Computed values

Task: estimate the r²SCAN+D4 result for Li₃Zr₂Ir₄Te₁₂ (P3̄m1).
Answer: ΔHf -0.68 eV/atom